PdCa$_6$Sb$_2$ (P-62m) by r²SCAN+rVV10 → formation enthalpy -0.84 eV per atom
PtNiS$_2$ (P4$_2$/m) by r²SCAN+rVV10 → formation enthalpy -0.48 eV per atom
PdAgTe$_4$ (P2/m) by r²SCAN+rVV10 → formation enthalpy -0.17 eV per atom
PdCu$_2$AgCl$_6$ (R-3) by r²SCAN+rVV10 → formation enthalpy -0.68 eV per atom